DFT results

| Crystal | Space group | Functional | Unit-cell volume (Z = 1) [Å³] |
|---|---|---|---|
| hexagonal TaVC2 | P-6m2, No. 187 | PBE | 48.29 |